Simulation summary

| Crystal | Symmetry | Functional | Remark | Result |
|---|---|---|---|---|
| HfFeIr2Co2Ga2 | P-4m2 | HSEsol | another spin order may be lower | net moment 6.0 μB per formula unit |
| PbMn2I6 | C2/m | hybrid DFT (HSE06) | other calculations of this phase find no net moment | net moment 10.00 μB per formula unit |
| BiVSe4 | Pnna | DFT (r2SCAN) | another spin order may be lower | total spin moment 0.69 μB per formula unit |
| MnSc2O | R3m | r²SCAN+rVV10 | another spin order may be lower | magnetic moment 2.34 μB per formula unit |
| plutonium diselenide | P4/nmm | MS-B86bl | - | total magnetic moment per formula unit 4.95 μB |
| Mg2MnBr6 | R-3 | HLE17 | another spin order may be lower | magnetic moment 5.00 μB per formula unit |
| Zr2RhZn | Fm-3m | DFT (r2SCAN) | - | magnetic moment 0.00 μB/formula unit |
| Ti2ReIr | Fm-3m | DFT (r2SCAN) | - | net moment 0.00 μB per formula unit |